Calculated properties

| formula | space group | functional | C11 [GPa] | C12 [GPa] | C44 [GPa] |
|---|---|---|---|---|---|
| Cr1 Ni3 Te4 | P-43m | r²SCAN | 66.7 | 32.2 | 23.6 |